Calculated properties

When ZrTi3In2N2 (P3m1) is calculated with r2SCAN, the principal component of the electric field gradient at the zirconium site is 3.27 ×10²¹ V/m², the EFG asymmetry (Zr) is 0.00, the size of the Zr NMR quadrupolar coupling CQ is 13.9 MHz and the highest zero-field quadrupole resonance frequency of the Zr nuclei is 4.18 MHz.
We ran r2SCAN on Ba6Ag2P (P21/c) and found that its principal component of the electric field gradient at the silver site is 4.84 ×10²¹ V/m², its EFG asymmetry (Ag) is 0.63, its principal component of the electric field gradient at the phosphorus site is -0.69 ×10²¹ V/m² and its EFG asymmetry (P) is 0.39.
When Zr2Rh6C (Fm-3m) is calculated with r2SCAN, the principal component of the electric field gradient at the zirconium site is 0.00 ×10²¹ V/m², the principal component of the electric field gradient at the rhodium site is -1.34 ×10²¹ V/m², the EFG asymmetry (Rh) is 0.00 and the principal component of the electric field gradient at the carbon site is 0.00 ×10²¹ V/m².
We ran r2SCAN on BaSrIn (I4mm) and found that its principal component of the electric field gradient at the barium site is -1.39 ×10²¹ V/m², its EFG asymmetry (Ba) is 0.00, its size of the Ba NMR quadrupolar coupling CQ is 7.92 MHz, its highest zero-field quadrupole resonance frequency of the Ba nuclei is 3.96 MHz, its principal component of the electric field gradient at the strontium site is 2.60 ×10²¹ V/m² and its EFG asymmetry (Sr) is 0.00.